DFT results

Compound, Symmetry, Theory, Result
C₂₀H₃₆N₆NiS₂, P1̄, r2SCAN+rVV10, electron density-of-states effective mass 18 m₀; effective conduction band density of states (300 K) 2e+21 per cm³; CB1–CB2 separation 0.40 eV; mh* 29 m₀; hole density-of-states effective mass 18 m₀; effective density of states in the valence band at 300 K 1.9e+21 per cm³
Ba2ScNpS6, P21/c, r2SCAN+rVV10, electron density-of-states effective mass 4.2 m₀; effective conduction band density of states (300 K) 2.1e+20 per cm³; energy distance to the next-lowest conduction band with the same spin orientation 0.00 eV; mh* 8.7 m₀; hole density-of-states effective mass 6.0 m₀; effective density of states in the valence band at 300 K 3.7e+20 per cm³